At the B1WC level, Pb4CdTe3Se2 in C2/m (remark: doubtful: it includes the strain energy of another functional's geometry) shows a ΔH_mix relative to Pb4CdTe5 (I4/m) and Pb4CdSe5 (I4/m) of 19.76 meV atom⁻¹.